* ordered Mg0.75Zn0.25O (P-43m, no. 215): DFT-PBE static dielectric constant 6.8
* BiBr3 (bismuth bromide) (P21/c, no. 14): PBE+D3(BJ) static dielectric constant 11.5
* Zr(CN2)2 (C2/m): r2SCAN+rVV10 static dielectric constant 17.8
* potassium vanadium chloride (KVCl6) (C2/c, no. 15): r2SCAN+rVV10 static dielectric constant 15.6